When anatase-type zirconium(IV) oxide is calculated with r2SCAN meta-GGA (remark: doubtful: two programs disagree under PBEsol), the average lattice thermal conductivity at 300 K is 15.16 W/m-K, the κ_ph(300 K) perpendicular to the c axis is 18.15 W/m-K and the directionally averaged lattice thermal conductivity at 300 K without isotope scattering is 15.32 W/m-K. In experiments on ZrO2 (cubic, Fm-3m), the thermal conductivity is 2 W/(m K) (ceramic). In experiments on ZrO2 (phase not stated), the thermal conductivity is 2.09 W/(m K) (ceramic, 293 K, 3-10% porosity).
When InAl₂N₃ (P3m1, #156) (-2% [0001] uniaxial strain) is calculated with PET-OMat-S (machine-learned potential), the average lattice thermal conductivity at 300 K is 73.70 W/m-K, the κ_ph(300 K) perpendicular to the c axis is 88.29 W/m-K, the lattice contribution to the c-axis thermal conductivity at 300 K is 44.54 W/m-K and the directionally averaged lattice thermal conductivity at 300 K without isotope scattering is 74.17 W/m-K.
We ran GGA-PBEsol on BeZnSe₂ (P-4m2, #115) and found that its average lattice thermal conductivity at 300 K is 23.49 W/m-K, its κ_ph(300 K) perpendicular to the c axis is 25.74 W/m-K, its lattice contribution to the c-axis thermal conductivity at 300 K is 18.99 W/m-K and its directionally averaged lattice thermal conductivity at 300 K without isotope scattering is 26.25 W/m-K.